DFT results

Q: What does r²SCAN+rVV10 give for an orthorhombic YScO3 (110)/tetragonal TiAl (101) junction (remark: an idealized interface; this method failed its lab check)?
A: The inverse interfacial capacitance density at fixed ionic positions is -1.4 m²/F and the EOT increase with ions held fixed is -0.5 angstrom.